DFT results

Crystal	Method	Remark	Minimum thermal conductivity at 300 K (Cahill-Pohl model) [W/m-K]	Cahill minimum lattice thermal conductivity κ$_{min}$ at high temperature [W/m-K]	Longitudinal sound speed c$_L$ [km/s]	Shear wave velocity [km/s]
GeAsSbTe glass (atomic ratio Ge:As:Sb:Te = 31:8:23:38)	r²SCAN+rVV10	a learned potential made the glass; its conductivities tend to be high	0.30	0.30	2.58	1.41
SnGeSbSe glass (atomic ratio Sn:Ge:Sb:Se = 13:18:6:63)	r²SCAN+rVV10	a learned potential made the glass; its conductivities tend to be high	0.28	0.28	2.31	1.27
Al$_{12.7}$Hf$_{8.7}$Si$_{8.7}$Zr$_{6.2}$O$_{57.9}$N$_{5.7}$ glass	r²SCAN+rVV10	a learned potential made the glass	1.1	1.2	5.70	3.01
GeSbTe glass (atomic ratio Ge:Sb:Te = 17:39:44)	r²SCAN+rVV10	a learned potential made the glass; its conductivities tend to be high	0.26	0.27	2.38	1.29
Al$_{36.1}$Si$_{5.3}$Hf$_{2.6}$O$_{28}$N$_{28}$ glass	r²SCAN+rVV10	a learned potential made the glass	1.4	1.9	8.20	4.60
AsSe glass (atomic ratio As:Se = 32:68)	r²SCAN+rVV10	a learned potential made the glass; its conductivities tend to be high	0.25	0.25	2.11	1.10
InGeSe glass (atomic ratio In:Ge:Se = 19:13:68)	r²SCAN+rVV10	a learned potential made the glass; its conductivities tend to be high	0.31	0.32	2.54	1.41
Zr$_{24}$La$_{5.5}$Si$_{4.8}$O$_{65.8}$ glass	r²SCAN+rVV10	a learned potential made the glass	0.99	1.1	5.54	2.90
GeSiSbSe glass (atomic ratio Ge:Si:Sb:Se = 27:22:12:39)	r²SCAN+rVV10	a learned potential made the glass; its conductivities tend to be high	0.41	0.43	3.25	1.82
C:H glass (60 at.% C and 40 at.% H, 1.812 g/cc)	r²SCAN+rVV10	a learned potential made the glass	1.8	2.9	9.20	4.99
AsSe$_2$S$_2$ glass	r²SCAN+rVV10	a learned potential made the glass; its conductivities tend to be high	0.27	0.27	2.20	1.16